Simulation summary

Q: What does r²SCAN give for BiGe2Rh5Y2 (P4/mbm, no. 127)?
A: The unscreened Drude plasma energy is 3.58 eV, the minimum Drude plasma frequency over polarization directions is 2.27 eV, the lowest volume plasmon energy Ep is 17.80 eV, the solar absorptivity of the opaque material is 46 %, the visible light transmission (VLT) through a 10 nm film is 28 % and the spectral extent of optical hyperbolicity is 0.00 eV.

Q: What does r²SCAN give for Mg3Si2 (P4/mbm, no. 127)?
A: The unscreened Drude plasma energy is 5.58 eV, the minimum Drude plasma frequency over polarization directions is 4.50 eV, the lowest volume plasmon energy Ep is 2.01 eV, the width of the transparent window on the high-energy side of the plasmon is 0.00 eV, the solar absorptivity of the opaque material is 39 % and the visible light transmission (VLT) through a 10 nm film is 17 %.

Task: estimate the r²SCAN result for ScTaCr4 (F-43m).
Answer: unscreened Drude plasma energy 3.93 eV, lowest volume plasmon energy Ep 10.32 eV, Q_LSP (−ε′/ε″) at 633 nm 0.26, solar absorptivity of the opaque material 36 %, visible light transmission (VLT) through a 10 nm film 11 % and mean imaginary part of the interband dielectric function from 800 to 2500 nm 44

Q: What does r²SCAN give for Au2RhTi (P4/nmm, no. 129)?
A: The unscreened Drude plasma energy is 4.16 eV, the minimum Drude plasma frequency over polarization directions is 4.04 eV, the lowest volume plasmon energy Ep is 10.71 eV, the solar absorptivity of the opaque material is 42 %, the visible light transmission (VLT) through a 10 nm film is 15 % and the spectral extent of optical hyperbolicity is 0.00 eV.

Q: What does r²SCAN give for MoNi4Rh (F-43m, no. 216)?
A: The unscreened Drude plasma energy is 3.08 eV, the lowest volume plasmon energy Ep is 9.40 eV, the Q_LSP (−ε′/ε″) at 633 nm is 0.46, the solar absorptivity of the opaque material is 29 %, the visible light transmission (VLT) through a 10 nm film is 12 % and the mean imaginary part of the interband dielectric function from 800 to 2500 nm is 90.

Q: What does r²SCAN give for CaGe2RhY (C2/m, no. 12)?
A: The unscreened Drude plasma energy is 3.14 eV, the minimum Drude plasma frequency over polarization directions is 1.75 eV, the lowest volume plasmon energy Ep is 14.95 eV, the solar absorptivity of the opaque material is 50 %, the visible light transmission (VLT) through a 10 nm film is 31 % and the spectral extent of optical hyperbolicity is 0.00 eV.

Task: estimate the r²SCAN result for Mn3Rh4Si (I4/mmm, no. 139).
Answer: unscreened Drude plasma energy 3.60 eV, minimum Drude plasma frequency over polarization directions 3.20 eV, lowest volume plasmon energy Ep 17.32 eV, solar absorptivity of the opaque material 45 %, visible light transmission (VLT) through a 10 nm film 25 % and spectral extent of optical hyperbolicity 0.00 eV

Task: estimate the r²SCAN+rVV10 result for La4SnTe3 (I4/mmm, no. 139).
Answer: unscreened Drude plasma energy 3.56 eV, minimum Drude plasma frequency over polarization directions 3.40 eV, solar absorptivity of the opaque material 62 %, visible light transmission (VLT) through a 10 nm film 48 % and mean imaginary part of the interband dielectric function from 800 to 2500 nm 5.6

Q: What does r²SCAN give for AlLaMg (P6_3/mmc, no. 194)?
A: The unscreened Drude plasma energy is 2.49 eV, the minimum Drude plasma frequency over polarization directions is 2.37 eV, the lowest volume plasmon energy Ep is 3.60 eV, the width of the transparent window on the high-energy side of the plasmon is 0.00 eV, the solar absorptivity of the opaque material is 42 % and the visible light transmission (VLT) through a 10 nm film is 15 %.

Q: What does r²SCAN give for MgPd4Sc5 (P4/mmm, no. 123)?
A: The unscreened Drude plasma energy is 5.30 eV, the minimum Drude plasma frequency over polarization directions is 4.53 eV, the lowest volume plasmon energy Ep is 11.01 eV, the Q_LSP (−ε′/ε″) at 633 nm is 0.74, the solar absorptivity of the opaque material is 39 % and the visible light transmission (VLT) through a 10 nm film is 53 %.

Task: estimate the r²SCAN+rVV10 result for Sn4S5 (I4/m).
Answer: unscreened Drude plasma energy 3.73 eV, minimum Drude plasma frequency over polarization directions 3.38 eV, lowest volume plasmon energy Ep 1.26 eV, width of the transparent window on the high-energy side of the plasmon 0.00 eV, solar absorptivity of the opaque material 56 % and visible light transmission (VLT) through a 10 nm film 35 %

Task: estimate the r²SCAN result for Ag6AlAu2 (C2/m, no. 12).
Answer: unscreened Drude plasma energy 6.96 eV, minimum Drude plasma frequency over polarization directions 6.69 eV, Q_LSP (−ε′/ε″) at 633 nm 1.6, solar absorptivity of the opaque material 20 %, visible light transmission (VLT) through a 10 nm film 36 % and spectral extent of optical hyperbolicity 0.00 eV

Q: What does r²SCAN give for CaRu5Zr4 (P4/mmm, no. 123)?
A: The unscreened Drude plasma energy is 4.71 eV, the minimum Drude plasma frequency over polarization directions is 3.56 eV, the lowest volume plasmon energy Ep is 12.02 eV, the solar absorptivity of the opaque material is 45 %, the visible light transmission (VLT) through a 10 nm film is 28 % and the spectral extent of optical hyperbolicity is 0.00 eV.

Task: estimate the r²SCAN result for LaO6RuSc (P312, no. 149).
Answer: unscreened Drude plasma energy 0.99 eV, minimum Drude plasma frequency over polarization directions 0.73 eV, lowest volume plasmon energy Ep 0.86 eV, width of the transparent window on the high-energy side of the plasmon 0.53 eV, solar absorptivity of the opaque material 75 % and visible light transmission (VLT) through a 10 nm film 57 %

Q: What does r²SCAN give for BiPt2Sn (Pmmn, no. 59)?
A: The unscreened Drude plasma energy is 5.38 eV, the minimum Drude plasma frequency over polarization directions is 4.82 eV, the lowest volume plasmon energy Ep is 14.31 eV, the Q_LSP (−ε′/ε″) at 633 nm is 0.67, the solar absorptivity of the opaque material is 31 % and the visible light transmission (VLT) through a 10 nm film is 23 %.

Task: estimate the r²SCAN result for In2La3Mg7 (R-3m, no. 166).
Answer: unscreened Drude plasma energy 3.02 eV, minimum Drude plasma frequency over polarization directions 2.92 eV, lowest volume plasmon energy Ep 10.79 eV, Q_LSP (−ε′/ε″) at 633 nm 0.64, solar absorptivity of the opaque material 34 % and visible light transmission (VLT) through a 10 nm film 25 %

Q: What does r²SCAN give for NiPtZnIn (F-43m)?
A: The unscreened Drude plasma energy is 7.17 eV, the lowest volume plasmon energy Ep is 12.70 eV, the solar absorptivity of the opaque material is 36 %, the visible light transmission (VLT) through a 10 nm film is 30 % and the mean imaginary part of the interband dielectric function from 800 to 2500 nm is 7.9.

Q: What does r²SCAN give for Au2Mg2ScZn2 (R-3m, no. 166)?
A: The unscreened Drude plasma energy is 4.71 eV, the minimum Drude plasma frequency over polarization directions is 2.91 eV, the lowest volume plasmon energy Ep is 11.61 eV, the Q_LSP (−ε′/ε″) at 633 nm is 0.53, the solar absorptivity of the opaque material is 37 % and the visible light transmission (VLT) through a 10 nm film is 35 %.

Q: What does r²SCAN give for In2Pt2Y (P4/nmm, no. 129)?
A: The unscreened Drude plasma energy is 4.40 eV, the minimum Drude plasma frequency over polarization directions is 2.68 eV, the lowest volume plasmon energy Ep is 12.10 eV, the Q_LSP (−ε′/ε″) at 633 nm is 0.49, the solar absorptivity of the opaque material is 40 % and the visible light transmission (VLT) through a 10 nm film is 37 %.

Q: What does r²SCAN give for CaGeSi (P2/m, no. 10)?
A: The unscreened Drude plasma energy is 1.87 eV, the minimum Drude plasma frequency over polarization directions is 1.60 eV, the lowest volume plasmon energy Ep is 0.66 eV, the width of the transparent window on the high-energy side of the plasmon is 0.18 eV, the solar absorptivity of the opaque material is 60 % and the visible light transmission (VLT) through a 10 nm film is 26 %.

Q: What does r²SCAN give for In3Mg4 (P6_3/m, no. 176)?
A: The unscreened Drude plasma energy is 6.26 eV, the minimum Drude plasma frequency over polarization directions is 6.15 eV, the lowest volume plasmon energy Ep is 11.34 eV, the Q_LSP (−ε′/ε″) at 633 nm is 2.5, the solar absorptivity of the opaque material is 11 % and the visible light transmission (VLT) through a 10 nm film is 17 %.

Task: estimate the r²SCAN result for Ca3NPd (Pm-3m, no. 221).
Answer: unscreened Drude plasma energy 3.72 eV, lowest volume plasmon energy Ep 1.28 eV, width of the transparent window on the high-energy side of the plasmon 0.00 eV, solar absorptivity of the opaque material 58 %, visible light transmission (VLT) through a 10 nm film 38 % and mean imaginary part of the interband dielectric function from 800 to 2500 nm 2.6

Task: estimate the r²SCAN result for CuRh2Y4 (R-3m, no. 166).
Answer: unscreened Drude plasma energy 4.16 eV, minimum Drude plasma frequency over polarization directions 3.91 eV, lowest volume plasmon energy Ep 11.32 eV, Q_LSP (−ε′/ε″) at 633 nm 0.38, solar absorptivity of the opaque material 45 % and visible light transmission (VLT) through a 10 nm film 39 %

Task: estimate the r²SCAN result for InIr8La3 (R3m, no. 160).
Answer: unscreened Drude plasma energy 2.54 eV, lowest volume plasmon energy Ep 13.16 eV, Q_LSP (−ε′/ε″) at 633 nm 0.37, solar absorptivity of the opaque material 36 %, visible light transmission (VLT) through a 10 nm film 17 % and spectral extent of optical hyperbolicity 0.00 eV